- Sr3SnSe4 (space group P4/mmm): r2SCAN+rVV10 unit cell volume (8 atoms) 237.0 Å³